Computed values

DFT-r2SCAN run on GaAu₈Sb₂ (space group No. 12) finished: reflectance at 450 nm = 64 %, reflectance at 550 nm = 68 %, reflectance at 633 nm = 71 %, reflectance at 650 nm = 71 %
PBEsol+DMFT run on IrZr₃Hf₃Sb₂ (space group No. 157), Mo atom occupying a Zr lattice site, sublattice concentration 1/9 finished: largest local d moment surviving at long times in the paramagnet = 0.129 Bohr magnetons, instantaneous d-shell moment (maximum over sites) = 1.843 Bohr magnetons
r2SCAN+U, scaled to measurement run on MgCd4S5 (space group I-4) finished: Mn²⁺ luminescence energy from r2SCAN+U = 2.23 eV
PBEsol+DMFT run on Ta2CrMn2Fe (space group C2/m) finished: largest local d moment surviving at long times in the paramagnet = 0.879 Bohr magnetons, instantaneous d-shell moment (maximum over sites) = 2.211 Bohr magnetons, QP mass enhancement = 1.711
r2SCAN + SOC run on RhSbS₄ (space group No. 12), CB electrons (remark: The undoped crystal's own electrons and holes change the coefficient by 10 μV/K or more up to 10¹⁸ per cm³ at 900 K, and the second set's often at heavier doping and lower temperature too. Those values hang on the gap, and on giving electrons and holes the same relaxation time. r2SCAN usually makes a gap too narrow. HSE06 gives these bands a gap of 1.69 eV) finished: Seebeck coefficient at 300 K and a carrier concentration of 1e+18 cm⁻³ = -672 μV K⁻¹, Seebeck coefficient at 300 K and a carrier concentration of 1e+19 cm⁻³ = -474 μV K⁻¹, Seebeck coefficient at 300 K and a carrier concentration of 1e+20 cm⁻³ = -278 μV K⁻¹, Seebeck coefficient at 300 K and a carrier concentration of 1e+21 cm⁻³ = -98 μV K⁻¹
r2SCAN+rVV10 run on platinum(IV) selenide (space group No. 166) finished: convex hull distance ΔE_hull = 5 meV atom⁻¹, cohesive energy E_c = 4.28 eV atom⁻¹, calculated density = 8.89 g cm⁻³, DFT+SOC formation energy = -0.430 eV atom⁻¹ [experiment: PtSe2 (P-3m1): density = 9.53 g/cm³]
DFT-r2SCAN run on (10-1)-oriented Zn₃MgO₄ surface (space group No. 8), terminated by Zn₂O₂ over MgZnO₂, from the bulk band edges finished: surface ionization potential (IP) = 6.38 eV
r2SCAN+rVV10 run on Zn(NH₃)CO₃ (space group No. 33) finished: elastic constant C44 = 17.2 GPa, elastic constant C55 = 12.4 GPa, elastic constant C66 = 6.2 GPa
DFT-r2SCAN run on Nb2Pd9Zn (space group P4/mmm) finished: wavelength of the reflectance dip = 440 nm, reflectivity at the dip = 59 %
DFT-r2SCAN run on (321)-oriented W₇Ti surface (space group No. 229) finished: specific surface energy = 3.71 J m-2
r2SCAN+rVV10 with HSE06 band edges run on rhombohedral RbSmO₂(10-14) on a tetragonal Ba₃SiO₅(112) substrate (remark: 4f levels left out) finished: valence band offset ΔE_v (positive if lower in the substrate) = -0.416 eV, conduction band offset ΔE_c (positive if lower in the substrate) = -0.470 eV
r2SCAN+U run on Cu₂Tl₃F₇ (space group No. 139) finished: number of 6s electrons per thallium atom in filled states = 1.9, mean energy of the filled thallium 6s states measured from the valence band edge = -2.29 eV, number of 6p electrons per thallium atom in filled states = 0.5, mean energy of the filled thallium 6p states measured from the valence band edge = -3.39 eV, number of 3d electrons per copper atom in filled states = 9.1, mean energy of the filled copper 3d states measured from the valence band edge = -3.47 eV
DFT-HSE06 run on Be₂MgTe₃ (space group No. 9), Te interstitial finished: (2+/+) thermodynamic transition level above the valence band edge = 0.35 eV, (2+/+) thermodynamic transition level below the conduction band edge = 2.41 eV, (+/0) thermodynamic transition level above the valence band edge = 0.37 eV, (+/0) thermodynamic transition level below the conduction band edge = 2.38 eV, (0/−) thermodynamic transition level above the valence band edge = 2.07 eV, (0/−) thermodynamic transition level below the conduction band edge = 0.69 eV
Boltzmann equation in r2SCAN run on ScGa(BO3)2 (space group R-3) finished: relative coherence contribution to the lattice thermal conductivity at 300 K (BTE, r2SCAN) = 2.41 %, κ_ph anisotropy ratio (max/min, 300 K, r2SCAN-BTE) = 1.19, lowest directional κ_L at 300 K (r2SCAN) = 12.73 W/(m K), r2SCAN BTE mode-averaged phonon linewidth normalized by frequency at 300 K = 1.14 %, lattice thermal conductivity (κ_xx + κ_yy + κ_zz)/3 at 300 K (r2SCAN, BTE) = 14.37 W/(m K)
r2SCAN+rVV10 run on C12H12BN8O4PbRe (space group P-1) finished: electron band mass = 44.00 m₀
r2SCAN+rVV10 run on Mg4MnSe5 (space group I-4) finished: principal EFG component V_zz at the Mg site = 0.035 ×10²¹ V/m², asymmetry parameter η of the Mg EFG tensor = 0.88, Mg NQCC (absolute value) = 0.167 MHz, highest nuclear quadrupole resonance frequency of magnesium = 0.045 MHz, principal EFG component V_zz at the Mn site = 0.028 ×10²¹ V/m², asymmetry parameter η of the Mn EFG tensor = 0.01
DFT-r2SCAN run on Ti2MoNi (space group P4/mmm) finished: principal EFG component V_zz at the Ti site = 2.43 ×10²¹ V/m², asymmetry parameter η of the Ti EFG tensor = 0.33, Ti NQCC (absolute value) = 14.5 MHz, highest nuclear quadrupole resonance frequency of titanium = 3.07 MHz, principal EFG component V_zz at the Mo site = -8.12 ×10²¹ V/m², asymmetry parameter η of the Mo EFG tensor = 0.00
r2SCAN+rVV10 with HSE06 band edges run on HgZnTe2 (space group P-4m2), Nd on Hg's site, in the growth that favours it most finished: formation energy with the Fermi level at midgap = 1.65 eV
DFT-r2SCAN run on Pt₂Y₃ (space group No. 127) finished: σ_abs/V for a small spherical nanoparticle in water at λ = 400–700 nm = 22 μm²/μm³, σ_abs/V for a small spherical nanoparticle in water at λ = 700–1350 nm = 5.0 μm²/μm³
r2SCAN+U+rVV10 shifted to the HSE06 gap run on NiK₂I₂Br₂ (space group No. 69) finished: refractive index n along [100] at λ = 589 nm = 1.76, RI at 589 nm (along b) = 2.16, refractive index for 589 nm light polarised parallel to the c-axis = 1.97
r2SCAN shifted to the HSE06 gap run on AlCrV (space group No. 107) finished: ordinary index n_o at 589 nm (E ⊥ c) = 4.96, refractive index for 589 nm light polarised parallel to the c-axis = 5.64
r2SCAN+rVV10 run on amorphous Si50Ca29B21 oxide (remark: a learned potential made the glass) finished: high-frequency relative permittivity (ε_∞) = 2.41, ε(0) = 6.38
DFT-r2SCAN run on Sc₃P₂Te (space group No. 164) finished: intraband plasma frequency = 3.31 eV, RMS Fermi velocity = 5.92 ×10⁵ m/s, product of resistivity and mean free path = 26.9 ×10⁻¹⁶ Ω m², plasma frequency along the direction where it is lowest = 1.46 eV, highest plasma frequency ω_p in any direction = 3.92 eV, resistivity–mean free path product along the best axis = 19.3 ×10⁻¹⁶ Ω m²
r2SCAN+rVV10 run on UYTl₂Se₄ (space group No. 10) finished: V/N = 29.3 Å³/atom